Simulation summary

formula; space group; theory; mean density of states in a window of roughly ±0.2 eV centred on EF [states/eV per atom]; spin polarisation near the Fermi level [%]; max. atomic spin moment ms [μ_B]
MnFe3CoNi; #99; r²SCAN; 0.689; -33.37; 2.914